Computed values

Within PET-MAD-S 1.6 (machine-learned potential), InGa2Al2P5 (Imm2) is found to have a cell volume V (20 atoms) of 427.5 Å³. Within r²SCAN+rVV10, K2TaCl7 (C2/c) is found to have a cell volume V of 1162 Å³, a number of atoms in the cell of 40 and a volume per atom of 29.05 Å³. Within DFT-PBE, Mn$_3$Ni$_3$GeP$_2$ (P-6) is found to have a cell volume V (9 atoms) of 107.6 Å³ and a volume per atom of 11.95 Å³. Within r²SCAN+rVV10, PdTe (R-3m) is found to have a cell volume V (hexagonal axes) of 271.7 Å³ and a number of atoms in the cell of 12. YAG (Y$_3$Al$_5$O$_{12}$) was studied in optB86b-vdW, where its cell volume V (Z = 8) equals 1747 Å³ and its volume per atom equals 10.92 Å³. Within DFT-PBE, Hf$_4$CN$_2$ (I4/mmm) is found to have a cell volume V (14 atoms) of 191.0 Å³. Within DFT (LDA), MgCdTe$_2$ (C2/m) is found to have a cell volume V of 416.8 Å³, a number of atoms in the cell of 16 and a volume per atom of 26.05 Å³. PtAuAgIn (P4$_2$/mmc) was studied in WC, where its cell volume V equals 136.9 Å³, its number of atoms in the cell equals 8 and its volume per atom equals 17.11 Å³.